DFT results

- Mg31Ru32GeP32 (Cm): DFT-PBEsol cell volume (Z = 2) 2776 Å³, volume per atom 14.46 Å³
- Er1 Ir1 Si3 (I4mm, #107): DFT-PBEsol cell volume V 167.5 Å³, number of atoms in the cell 10, volume per atom 16.75 Å³
- Bi1 O6 Pb2 Ta1 (P4/mmm, #123): DFT (r2SCAN) volume of the conventional unit cell 152.1 Å³, number of formula units Z 1, volume per atom 15.21 Å³
- La2 O6 Pb1 Ti1 (R-3, #148): SevenNet-l3i5 (machine-learned potential) unit cell volume (hexagonal axes) 463.7 Å³, number of atoms in the cell 30
- Bi1 Co1 O3 (Pnma, #62): r²SCAN+rVV10 unit cell volume 215.8 Å³, number of atoms in the cell 20, volume per atom 10.79 Å³
- Co1 S8 Ti4 (C2/m, #12): DFT (r2SCAN) cell volume V (26 atoms) 459.2 Å³
- Br3 Cd1 In1 (Pnma, #62): DFT-PBEsol unit-cell volume (Z = 4) 579.0 Å³
- Al9 Ti2 W1 (Fmmm, #69): DFT (r2SCAN) unit cell volume (Z = 4) 733.2 Å³
- N2 S1 Ti2 (I4/mmm, #139): WC volume of the conventional unit cell (10 atoms) 165.4 Å³
- Al4 N3 P1 (Cm, #8): r²SCAN+D3(BJ)-ATM unit cell volume (Z = 2) 199.9 Å³
- Mg4 Nb1 O9 Ta1 (P3c1, #158): PET-OMat-S (machine-learned potential) unit cell volume (Z = 2) 334.3 Å³
- N6 V1 W5 (P3m1, #156): DFT-PBEsol conventional cell volume 136.3 Å³, number of formula units Z 1, volume per atom 11.36 Å³